[PBEsol] Cs2SiSe3 in C2/m: volume = 36.2 Å3/atom
[r2SCAN] RhPt2Bi4 in C2/m (remark: metallic, and in good metals electrons carry most of the heat): Pugh's ratio B/G = 2.56, longitudinal wave velocity = 3.21 km s⁻¹, transverse sound velocity = 1.63 km s⁻¹, average speed of sound = 1.83 km s⁻¹, Debye temperature T_D = 188 K, minimum phonon thermal conductivity = 0.43 W/(m K)
[HSE06] Co₃PtGeSi₃ in No. 146: volume = 11.7 Å3/atom
[r²SCAN+rVV10 shifted to the HSE06 gap] C₇H₆BNO₂ in No. 14: long-wavelength limit of the optical refractive index n_∞ = 1.80, high-frequency relative permittivity = 3.23, n(589 nm) = 1.85, long-wavelength birefringence = 0.499, Δn(589 nm) = 0.562, Abbe number V_d = 20
[r²SCAN+rVV10] Cu(111)/MnP-type PtSi(011) interface: ideal work of separation (W_sep) = 2.83 J m-2, W_ad (capped at 2γ_metal) = 2.83 J m-2, equilibrium wetting angle θ_eq = 58 degrees, metal–substrate distance = 1.75 Å
[r²SCAN+rVV10] SrPtAuBi₂ in No. 11: average Sr Bader charge = 1.46 e, average Pt Bader charge = -1.17 e, average Au Bader charge = -0.68 e, average Bi Bader charge = 0.20 e
[r²SCAN+U] Li₅MnBr₈ in No. 65: energy offset ΔE to the next same-spin valence band = 0.25 eV
[HSE06] α-calcium difluoride, substitutional lanthanum impurity at the calcium site (remark: the host may rearrange around La_Ca(-1)): M_tot (q = -1) = 0 μB
[r2SCAN] ZrNiAuIn in F-43m: Zr 4d PDOS at E_F (states/eV/Zr atom) = 0.74, Ni 3d PDOS at E_F (states/eV/Ni atom) = 0.60, Au 5d PDOS at E_F (states/eV/Au atom) = 0.12, In 5s PDOS at E_F (states/eV/In atom) = 0.020, In 5p PDOS at E_F (states/eV/In atom) = 0.29
[r2SCAN] Li2Si3O7 in Pbcm: band gap pressure coefficient = 45.9 meV/GPa, computed band gap volume deformation potential = -3.40 eV, computed slope of the minimum direct gap vs. ln(V/V_0) = -2.91 eV, hydrostatic bulk modulus = 74.1 GPa
[r²SCAN+rVV10 with HSE06 band edges] AcCl₃ (actinium(III) chloride) in No. 176, substitutional hafnium impurity at the actinium site, Δμ at the growth limit of lowest defect ΔH_f (remark: further charges may be stable): charge-state +1 formation energy (E_F at the VB maximum) = -1.99 eV, charge-state 0 formation energy (E_F at the VB maximum) = 1.98 eV, charge-state -1 formation energy (E_F at the VB maximum) = 7.46 eV, charge-state -2 formation energy (E_F at the VB maximum) = 13.52 eV, charge-state -3 formation energy (E_F at the VB maximum) = 20.01 eV
[HSE06] Ba3LaYS6 in R-3c: high-frequency relative permittivity = 4.99, real part of the refractive index = 2.23, Δn = 0.107, reflectance R (hν < E_g) = 0.146, electronic contribution to the polarizability = 42.5 Å³ per formula unit
[r2SCAN] C38-type manganese aluminum germanide: maximum on-site magnetic moment = 2.56 μB, volume magnetization μ_0M = 0.62 T, absolute spin polarisation at the Fermi level = 45 %, energy of the lowest non-ferromagnetic order relative to the ferromagnetic state = 24 meV per magnetic atom [experiment: ordered moment = 1.7 μB (Cu2Sb type, for Mn, M(I) site), saturation magnetisation = 0.369 T (tetragonal, single crystal, 298 K, magnetization curves)]
[r2SCAN] Pd₃Bi₂S₂(1 0 0) slab in No. 199, top layer Pd₂Bi₄, then PdS₂: WF = 4.17 eV
[r²SCAN+rVV10] LaZnBi₂ in No. 129: reflectance at 450 nm = 56 %, reflectance at 550 nm = 58 %, reflectance at 633 nm = 58 %, reflectance at 650 nm = 57 %
[PBEsol] In₂S₃ (diindium trisulfide) in No. 12, +1% biaxial strain parallel to (001): minimum optical phonon frequency ω_min at the Γ point (imaginary modes negative) = 40.78 cm⁻¹